First-principles data

* zinc-blende InP (F-43m): a thermal average over PBEsol's bands (fitted to HSE06's) electron conductivity mass m*c from the HSE06 band structure 0.104 m0